Calculated properties

PdCu2Ga8 in C2/m was studied in r2SCAN meta-GGA, where its ρλ figure of merit along the worst transport axis equals 13.1 ×10⁻¹⁶ Ω m².